DFT results

Crystal  Symmetry  Case  Theory  Remark  Result
AuNi2Zn  I-4m2  -  PBEsol+DMFT  -  largest lasting moment of a d shell in the paramagnet 0.289 μB; largest instantaneous moment of a d shell 0.978 μB; mass enhancement of the quasiparticles 1.951
AgCu<sub>7</sub>  P4/mmm  -  r²SCAN  -  field gradient Vzz (Ag) 1.54 ×10²¹ V/m²; field gradient's asymmetry (Ag) 0.00
AuSn<sub>3</sub>Sr<sub>3</sub>  C2/m  -  r²SCAN  -  elastic constant (C44) 34.3 GPa; elastic constant (C55) 24.8 GPa; elastic constant (C66) 22.6 GPa; elastic constant (C15) 7.5 GPa; elastic constant (C25) 2.2 GPa; elastic constant (C35) 3.9 GPa
Ge7V3O20  Cmmm  -  r2SCAN+U  the magnetic order is undecided  largest atomic moment 0.83 μB; magnetisation 0.12 T; lead of parallel spins over the best other order 0.0 meV per magnetic atom
La<sub>4</sub>Pd<sub>3</sub>Si(0 1 0) surface  Pmm2  La<sub>2</sub>Pd<sub>2</sub>-terminated, with La<sub>2</sub>PdSi beneath  r²SCAN  -  work function 2.93 eV
Cd5TeSe4  P3m1  interstitial Ag  r2SCAN+rVV10  may include the filling of a band  binding energy of one added Ag atom -1.50 eV
Cu2MoBr6  C2/m  -  r2SCAN+U+rVV10  -  quadrupole coupling size (Mo) 0.313 MHz; highest NQR line (Mo) 0.085 MHz
Bi2FeF8  C2/m  -  r2SCAN+U  -  electron mass (at 23° from [10−1]) 0.82 m_e; electron mass (along b) 1.8 m_e; electron mass (at 18° from [101]) 2.0 m_e